First-principles data

According to r²SCAN+U, Sr3AcV2O8 (space group C2) has a V$_{zz}$(Ac) of -18.3 ×10²¹ V/m² and an asymmetry parameter of the electric field gradient at Ac of 0.23.
According to HSE06, Ag$_3$ClF$_3$ (space group P$\bar{1}$, triclinic) has a maximum absolute site-projected moment within Ag spheres of 0.48 μ_B, a maximum absolute site-projected moment within Cl spheres of 0.12 μ_B and a maximum absolute site-projected moment within F spheres of 0.10 μ_B.
According to r²SCAN, Mg$_2$CdS$_3$ (space group Fdd2, orthorhombic) has a largest component of the Pockels tensor of 1.33 pm/V, a (n³r)_max of 11.6 pm/V and a maximum electro-optic figure of merit n³r/ε (ε along the field) of 1.65 pm/V.
At the r²SCAN+rVV10 shifted to the HSE06 gap level, C$_{13}$H$_{10}$N$_4$O$_4$ (space group P$\bar{1}$, triclinic) shows a refractive index at 589 nm at 51° to the c axis of 1.63, a refractive index n at 18° from [010] (λ = 589 nm) of 2.03 and a principal refractive index at 589 nm (39° from a) of 2.91.
At the HSE06+BSE level, chlorogermane (space group Cmc2$_1$, orthorhombic) ((001) biaxial strain, ε = -2%) shows an electron–hole binding energy of the lowest direct excitonic state of 1.454 eV, an optical gap (lowest bright exciton) of 4.793 eV and a n$_{BSE}$(589 nm) of 1.807.
According to r²SCAN+rVV10, NiCr$_2$Te$_6$ (space group P$\bar{3}$1m, trigonal) has a 3d-projected electron count per Ni site in the occupied bands of 8.8, a centroid of the occupied Ni 3d PDOS (E$_F$ = 0) of -2.49 eV, a 3d-projected electron count per Cr site in the occupied bands of 4.9, a centroid of the occupied Cr 3d PDOS (E$_F$ = 0) of -1.94 eV, a 5s-projected electron count per Te site in the occupied bands of 1.9 and a centroid of the occupied Te 5s PDOS (E$_F$ = 0) of -11.17 eV.
At the r²SCAN level, Hf$_2$ZrCo$_4$As$_4$ (space group Pm, monoclinic) shows a Fermi-level DOS including spin-orbit effects of 0.34 per eV per atom.
At the HISS level, an AgCu$_2$Al(001) slab (space group Pmmn, orthorhombic) (14.0-Å-thick slab) shows a near-Fermi-level density of states (DOS, window half-width ≈ 0.2 eV) of 0.214 states/eV per atom.
At the r²SCAN level, Ca$_2$AlTaO$_6$ (space group P4mm, tetragonal) shows a m$_n$* parallel to the (001) plane of 1.7 m_e and an electron effective mass along the c axis of 0.49 m_e.
At the r²SCAN+rVV10 with HSE06 band edges level, a Te atom occupying a Sb lattice site (Te$_{Sb}$) in Ba$_2$AgSb (space group Fm$\bar{3}$m, cubic) shows a (1+/0) level relative to the valence band maximum of 0.47 eV and a (1+/0) level's depth below the conduction band minimum of 0.00 eV.
According to r²SCAN+U, Cr(SeO$_3$)$_2$ (space group P2$_1$/c, monoclinic) has a conduction-band effective mass of 2.90 m_e.
At the r²SCAN level, SrLa$_2$In$_6$ (space group P6/mmm, hexagonal) shows an imaginary part of the dielectric constant due to interband transitions at 0.5 eV of 47, an imaginary part of the dielectric constant due to interband transitions at 0.75 eV of 30, an imaginary part of the dielectric constant due to interband transitions at 1 eV of 24, an imaginary part of the dielectric constant due to interband transitions at 1.25 eV of 24, an imaginary part of the dielectric constant due to interband transitions at 1.5 eV of 30 and an imaginary part of the dielectric constant due to interband transitions at 2 eV of 17.
According to GGA-PBEsol, LaAu4Pd (space group F-43m) has a near-Fermi-level density of states (DOS, window half-width ≈ 0.2 eV) of 0.531 states/eV per atom, a Voigt–Reuss–Hill shear modulus of 42.35 GPa, a Young's modulus (Voigt–Reuss–Hill average) of 115.2 GPa, a second-order elastic constant C$_{11}$ of 186.8 GPa, a second-order elastic constant C$_{12}$ of 112.8 GPa and a second-order elastic constant C$_{44}$ of 46.32 GPa.
At the r²SCAN+rVV10 level, osmium trioxide difluoride (space group P2$_1$/c, monoclinic) (temperature: 300 K) shows a κ$_{ph}$ ∥ a of 0.78 W/m·K, a LTC along the b-axis of 1.8 W/m·K and a phonon thermal conductivity parallel to c of 0.85 W/m·K.
According to r²SCAN, Pd2USi2 (space group I4/mmm, tetragonal) (+3.6% biaxial strain in (001), no Poisson relaxation) has a magnetization M of 0.00 μB per atom.
According to r²SCAN, CaMgSn$_2$O$_6$ (space group R3, rhombohedral) has an atomic volume of 12.2 Å3/atom.